Nb₆PtAu (Pm-3)
functional: DFT-LDA
volume of the unit cell (Z = 1): 133.6 Å³

Bi₃TaO₇ (P-1)
functional: DFT (PBE)
unit-cell volume (Z = 2): 337.7 Å³

Zr₂CoNi (P2₁/m)
functional: PET-OMAD-S (machine-learned potential)
cell volume: 127.2 Å³
number of atoms in the cell: 8

MgAg (R-3m)
functional: PET-OMat-S (machine-learned potential)
cell volume (hexagonal axes, 6 atoms): 114.7 Å³